According to LDA, trigonal HfPtS$_3$Te (P3m1) (+4.5% uniaxial strain along [0001]) has a median photon energy hν for optical transitions of 2.573 eV, a strain energy of 2.672 meV atom⁻¹ and a tension-positive uniaxial stress of 0.986 GPa.
According to LDA, β-silver bismuth diselenide (at 3 GPa) has a median photon energy hν for optical transitions of 2.162 eV.